Calculated properties

Re2C [P63/mmc, No. 194], (10-13)-oriented surface / r²SCAN / vacuum work function: 4.98 eV
glaserite-type Rb3LuV2O8 / r²SCAN / E_f: -2.79 eV per atom
ErAl3(BO3)4 (erbium aluminium borate) [R32, No. 155] / r²SCAN / shear modulus G: 93.6 GPa / modulus of elasticity in tension: 244 GPa / negative ratio of transverse to axial strain: 0.30 / mass density: 4.50 g/cc / bulk modulus: 199 GPa / universal elastic anisotropy (AU): 0.82
non-crystalline Si–Zr–O (31.7 at.% Si, 1.7 at.% Zr and 66.7 at.% O) / r2SCAN+rVV10 (remark: a learned potential made the glass; this method failed its lab check; its conductivities tend to be low) / thermal conductivity (Allen-Feldman, 100 K): 0.443 W/m·K / thermal conductivity (Allen-Feldman, 150 K): 0.614 W/m·K / thermal conductivity (Allen-Feldman, 200 K): 0.732 W/m·K / thermal conductivity (Allen-Feldman, 250 K): 0.818 W/m·K / thermal conductivity (Allen-Feldman, 400 K): 0.974 W/m·K / thermal conductivity (Allen-Feldman, 500 K): 1.03 W/m·K
kyawthuite (bismuth antimonate) [C2/c, No. 15] / r²SCAN / ratio of bulk to shear moduli (K/G): 1.54 / longitudinal speed of sound: 4.72 km/s / shear sound velocity: 2.78 km/s / mean acoustic wave velocity: 3.08 km/s / ΘD: 389 K / κ_min: 1.0 W/m·K
YCo6Ga6 [Immm, No. 71] / r²SCAN / E_f: -0.31 eV per atom
Y4BiN3 [P63/mmc, No. 194] / r²SCAN / L* value: 68 / CIE a*: 5 / CIELAB b*: 27 / chroma in the CIE L*a*b* colour space: 28
Ba2LaPaAs4 [P2/m] / r2SCAN+rVV10 shifted to the HSE06 gap / calculated offset of the absorption onset above the band gap: 0.31 eV / optical absorption edge at 10 μm⁻¹ (direct transitions only): 1.25 eV / direct contribution to the absorption coefficient at 589 nm: 32 per μm / η_max of an ideal 0.5 μm thick solar cell (direct transitions only): 11.1 %
CuNb2Te4 [Pm, No. 6] / r²SCAN / ε2^inter(3 eV): 12 / ε2^inter(5 eV): 11
Ba4In2Te2S5 [P4/mbm], S 2p core level, reference: 2H-TaS2, in space group 194 / r²SCAN / binding energy with respect to the top of the valence band: 160.08 eV / XPS chemical shift: -0.73 eV / initial-state contribution to the core-level shift: -1.38 eV / final-state contribution to the CLS: 0.65 eV
orthorhombic distrontium germanide [Pnma, No. 62], T = 600 K / r²SCAN / lattice thermal conductivity along the a axis: 0.68 W/m·K / b-axis lattice thermal conductivity: 0.70 W/m·K / phonon thermal conductivity parallel to c: 0.75 W/m·K
N2SeS2O2 [C2/c, No. 15], (100)-oriented surface / r2SCAN+rVV10 / VBM depth below vacuum: 5.90 eV
InP/In0.6875Ga0.3125As0.6875P0.3125 interface, pseudomorphic on InP(110) / HSE06 + spin-orbit coupling / CBM of In0.6875Ga0.3125As0.6875P0.3125 relative to InP: -0.254 eV / VBM of InP relative to In0.6875Ga0.3125As0.6875P0.3125: -0.337 eV / calculated bandgap of InP: 1.384 eV / calculated bandgap of In0.6875Ga0.3125As0.6875P0.3125: 0.794 eV
amorphous Si86P14 oxide / r2SCAN+rVV10 (remark: a learned potential made the glass; the cells have voids) / Cahill minimum lattice thermal conductivity at room temperature: 0.98 W/m·K / glass-limit thermal conductivity from Cahill's formula for T ≫ ΘD: 1.1 W/m·K / P-wave velocity VP: 5.54 km/s / transverse sound velocity: 3.36 km/s
AgZn2InTe4 [I-42m, No. 121], conduction-band electrons / r2SCAN + spin-orbit coupling / Seebeck coefficient (1e+18 cm⁻³ doping, 900 K): -353 uV/K / Seebeck coefficient (1e+19 cm⁻³ doping, 900 K): -180 uV/K / Seebeck coefficient (1e+20 cm⁻³ doping, 900 K): -104 uV/K
Rh2GaAs [Pmc21, No. 26] / r²SCAN / E_f: -0.58 eV per atom
chalcopyrite Ga0.5Al0.5As, (102)-oriented surface / r2SCAN+rVV10 / specific surface energy: 0.92 J m-2
Y4BTe3 [Cmmm] / r2SCAN+rVV10 / L* value: 58 / CIE a*: 1 / CIELAB b*: -4 / chroma in the CIE L*a*b* colour space: 4
CdMgSe (Cd fraction 0.625)/ZnTe interface, pseudomorphic on ZnTe(001) / HSE06 + spin-orbit coupling / CBM of ZnTe relative to Cd0.625Mg0.375Se: 0.987 eV / VBM of Cd0.625Mg0.375Se relative to ZnTe: -1.057 eV / calculated bandgap of Cd0.625Mg0.375Se: 2.059 eV / calculated bandgap of ZnTe: 1.989 eV
orthorhombic Ba2ZnSb2 (010) on a tetragonal HfO2 (001) substrate / r2SCAN+rVV10 with HSE06 band edges / VBM of Ba2ZnSb2 relative to HfO2: 4.39 eV / CBM of Ba2ZnSb2 relative to HfO2: -1.30 eV
Ta2Se [P4/nmm, No. 129] / SCAN+rVV10 / average DOS within approximately ±0.2 eV of the Fermi level: 0.604 states/eV per atom
Sc4Ni5Si [P4/m, No. 83], (211)-oriented surface / RPBE (remark: on (211), next to Ni and Sc) / RPBE activation energy for N2 dissociation from the gas phase: 0.13 eV / DFT-RPBE N2 dissociation barrier relative to the adsorbed molecule: 0.46 eV / RPBE dissociative adsorption energy of N2 (adjacent fragments): -2.05 eV
hexagonal tungsten silicide, boron incorporated on the silicon sublattice (B_Si), growth conditions most conducive to defect formation / r2SCAN with HSE06 band edges / energy of formation for net charge 0 with the electron chemical potential at the VBM: 1.22 eV / energy of formation for net charge -1 with the electron chemical potential at the VBM: 1.23 eV
MgZr5Co6 [Immm, No. 71] / r²SCAN / unscreened plasma frequency: 3.06 eV / rms electron group velocity at EF: 3.96 ×10⁵ m/s / resistivity–mean free path product (ρλ): 22.5 ×10⁻¹⁶ Ω m² / lowest plasma frequency ωp: 2.69 eV / largest intraband plasma frequency: 3.34 eV / ρλ product along the best axis: 19.3 ×10⁻¹⁶ Ω m²
CdAlSbS [Pmn21, No. 31] / r2SCAN+rVV10 / cell volume per atom: 26.8 A^3/atom
SrVHTeO6 [P21/c], (100) surface, ending in SrHO over O, from the bulk band edges / HSE / surface electron affinity: 2.44 eV
Ti2Br3Cl3 [Pm] / r2SCAN+U+rVV10 / electron effective mass along the b axis: 4.5 mₑ / me* (2° from [100]): 18 mₑ / electron effective mass at 2° from c*: 40 mₑ
ordered SrAu2Sn1.5Ge0.5 [P-4m2, No. 115] / r²SCAN / hyperbolic window width: 0.00 eV / average interband dielectric loss factor ε″ over the 800–2500 nm band: 35
Nd3Cu4Sn4 [Immm, No. 71] / r²SCAN / wavelength of the dip in R(λ): 630 nm / reflectance at the dip: 47 %
Ba6Ag5Au [Cmmm] / r²SCAN / Fermi-level density of states: 0.93 per eV per atom
monoclinic HfO2 [P21/c], Ba on Hf's site next to interstitial F / HSE (remark: Ba_Hf–F_i can rearrange into a lower defect; the host may rearrange around Ba_Hf(0); the host may rearrange around F_i(0); F_i can rearrange into a lower defect) / complex binding energy (Ba_Hf (q = 0) + F_i (q = 0) ⇌ (Ba_Hf–F_i) (q = 0), positive = bound): 1.49 eV
Y2NiPdGa4 [Amm2, No. 38] / r²SCAN / ε2^inter(0.5 eV): 40 / ε2^inter(0.75 eV): 27 / ε2^inter(1 eV): 22 / ε2^inter(1.25 eV): 30 / ε2^inter(1.5 eV): 26 / ε2^inter(2 eV): 19